Calculated properties

r2SCAN+rVV10 predicts that BaBi3 in C2/m has a real permittivity ε′ at 633 nm of 9.3 and an imaginary dielectric function ε2(633 nm) of 27.

r2SCAN+rVV10 gives chalcopyrite GaSb0.5As0.5 a phonon cut-off frequency ν_max of 270 1/cm, a highest long-wavelength LO phonon frequency ωLO of 270 1/cm, a phonon band center of 164 1/cm, a θD (from mean phonon frequency) of 315 K, a width of the largest phonon bandgap of 8 1/cm and an energy of zero-point lattice vibrations of 30.5 meV atom⁻¹.

DFT-r2SCAN gives Ba2Ni2US5 in C2/m an E_form of -1.66 eV/atom.

DFT-r2SCAN gives K2NaZnH5 in I4/mcm a minimum zinc–hydrogen bond distance d_min of 1.63 Å, a minimum sodium–hydrogen bond distance d_min of 2.62 Å and a minimum potassium–hydrogen bond distance d_min of 2.64 Å.

DFT-r2SCAN predicts that schreibersite (triiron phosphide) has an unscreened plasma frequency of 2.33 eV, a root mean square (RMS) electron velocity on the Fermi surface of 2.28 ×10⁵ m/s, a ρ0λ product of 26.2 ×10⁻¹⁶ Ω m², a min. plasma freq. of 1.92 eV, a plasma frequency along the direction where it is highest of 2.98 eV and a product of bulk resistivity and mean free path (ρ0λ) along the optimal axis of 18.4 ×10⁻¹⁶ Ω m².

the study of a defect (r2SCAN, along one configuration coordinate) gives phosphorus at the oxygen position in Bi2Ge3O9 in P63/m a full width at half-maximum (FWHM) of the defect-related PL band at 300 K of 0.52 eV and a total Huang-Rhys (HR) factor of the defect centre of 12.1.

DFT-r2SCAN gives La2HfO5 in Pnma a single-crystal elastic constant C44 of 78.6 GPa, a single-crystal elastic constant C55 of 62.0 GPa and a single-crystal elastic constant C66 of 59.6 GPa.

DFT-HSE06 gives Li4CuCo5O12 in C2/m a calculated band gap Eg of 1.05 eV.

r2SCAN with HSE06 band edges gives fluorine at the sulfur position in gallium sesquisulfide (Ga2S3) in Imm2 (at (0, 0, 0.24) on Wyckoff site 2a, growth optimized to form this defect) a formation energy ΔEf with the Fermi level at the center of the bandgap of 0.86 eV.

r2SCAN shifted to the HSE06 gap predicts that NaEuTi2O6 in Pmn21 has a refractive index along the a axis at 589 nm of 2.33, an index of refraction along b at a wavelength of 589 nm of 2.34 and a refractive index along the c axis at 589 nm of 2.33.

DFT-r2SCAN gives MgRh4Zn2Ga in P4/mmm an ε2^inter(0.5 eV) of 31, an ε2^inter(0.75 eV) of 21, an ε2^inter(1 eV) of 17, an ε2^inter(1.25 eV) of 12, an ε2^inter(1.5 eV) of 11 and an ε2^inter(2 eV) of 13.

DFT-HSE06 predicts that the (100) surface of SrMg2Zn2 in I4/mmm (8.8 Å film) (remark: doubtful: it includes the strain energy of another functional's geometry) has a surface energy of 0.75 J/m².

TASK gives soda ash (Na2CO3) in P21/m a CBM effective mass of 2.41 m₀.

DFT-r2SCAN predicts that CaCuSi2 in P21/m has a single-crystal elastic constant C44 of 75.3 GPa, a single-crystal elastic constant C55 of 48.0 GPa, a single-crystal elastic constant C66 of 60.8 GPa, a single-crystal elastic constant C15 of -12.8 GPa, a single-crystal elastic constant C25 of 11.0 GPa and a single-crystal elastic constant C35 of -7.0 GPa.

DFT-HSE06 gives BaFeRhP2 in I-4m2 a mean atomic volume of 18.6 A^3/atom.

DFT-r2SCAN gives lithium decahydro-closo-decaborate (Li2B10H10) in P6422 a single-crystal elastic constant C11 of 29.4 GPa, a single-crystal elastic constant C12 of 9.3 GPa, a single-crystal elastic constant C13 of 11.5 GPa, a single-crystal elastic constant C33 of 43.7 GPa and a single-crystal elastic constant C44 of 5.9 GPa.

DFT-HSE06 predicts that Li2CoO3 in C2/m has a max abs(m) in Co atomic spheres of 0.94 μB.

PET-OMat-S (machine-learned potential) gives LaZn2In in Fm-3m an E_form of -0.40 eV/atom.

DFT-r2SCAN predicts that Ti3Pd4Sn in Pmma has a tin 5p occupation number per atom of 3.1 and an occupied Sn 5p band center relative to the Fermi level of -3.85 eV.

r2SCAN+U predicts that Na3Ce2Cl8 in C2/m has a minimum sodium–chlorine bond distance d_min of 2.74 Å and a minimum cerium–chlorine bond distance d_min of 2.78 Å.

DFT-r2SCAN predicts that Pd3Ag4Au4 in Immm has an ε2^inter(0.5 eV) of 51, an ε2^inter(0.75 eV) of 18, an ε2^inter(1 eV) of 13, an ε2^inter(1.25 eV) of 13, an ε2^inter(1.5 eV) of 14 and an ε2^inter(2 eV) of 12.

DFT-r2SCAN predicts that NiRhPtZn in I-4m2 has an abs. cross section per particle volume (small sphere in water, 400–700 nm) of 14 μm²/μm³ and an abs. cross section per particle volume (small sphere in water, 700–1350 nm) of 3.7 μm²/μm³.

DFT-r2SCAN predicts that the (0001) SrGa2Sb2O7 surface in R32 (outermost layer half a layer of O, subsurface Sb) has an energy of occupied surface states above the valence band maximum of 0.69 eV and a scalar surface stress ½ Tr f (positive if tensile) of 0.3 N/m.

r2SCAN+SOC predicts that n-type carriers in Ba4Nb2TeO12 in R3m has a Seebeck coefficient S at T = 600 K and doping concentration 1e+18 cm⁻³ of -752 μV K⁻¹, a Seebeck coefficient S at T = 600 K and doping concentration 1e+19 cm⁻³ of -554 μV K⁻¹, a Seebeck coefficient S at T = 600 K and doping concentration 1e+20 cm⁻³ of -360 μV K⁻¹ and a Seebeck coefficient S at T = 600 K and doping concentration 1e+21 cm⁻³ of -178 μV K⁻¹.

r2SCAN+U+rVV10 gives the (0001) Rb3V2Br9 surface in P63/mmc (outermost layer Rb, subsurface 3 Br) a scalar surface stress ½ Tr f (positive if tensile) of 0.0 N/m.

r2SCAN+rVV10 predicts that Ba4Ir2CuZn in P-6m2 has a shear modulus μ of 6.4 GPa, a Young's modulus of 17.5 GPa, a Poisson ratio (ν) of 0.38, a density of 6.26 g/cc, a bulk modulus of elasticity of 20.0 GPa and a universal anisotropy index A^U of 17.

r2SCAN+rVV10 predicts that a (11-1)-oriented surface of dilead molybdate (Pb2MoO5) in C2/m (same orientation, cut at a different position) has a surface energy of 0.43 J/m².

BEEF-vdW gives AgMnAuAsTe4 in I-4 a net magnetization of 0.50 μ_B/atom.

r2SCAN with the gap of HSE06, with independent particles gives HP-bismuth trioxide a largest principal refractive index at 633 nm of 2.62.

r2SCAN+SOC predicts that holes in TlPrTe2 in R-3m (remark: The undoped crystal's own electrons and holes change the coefficient by 10 μV/K or more up to 10¹⁸ per cm³ at 900 K, and the second set's often at heavier doping and lower temperature too. Those values hang on the gap, and on giving electrons and holes the same relaxation time. r2SCAN usually makes a gap too narrow. In the DFT code and without spin-orbit coupling, HSE06 gives these bands a gap of 0.95 eV) has a (PF/τ)_max (300 K) of 1.8 ×10¹⁰ W/(m K² s), a (PF/τ)_max (600 K) of 5.0 ×10¹⁰ W/(m K² s) and a (PF/τ)_max (900 K) of 10 ×10¹⁰ W/(m K² s).

HSE06+SOC gives holes in chalcopyrite CdSnP2 in I-42d a maximum power factor divided by relaxation time at 300 K with a Seebeck coefficient magnitude of at least 100 μV/K of 11 ×10¹⁰ W/(m K² s).

DFT-r2SCAN gives LaRuGeN in P4/nmm an ε2^inter(3 eV) of 10 and an ε2^inter(5 eV) of 7.6.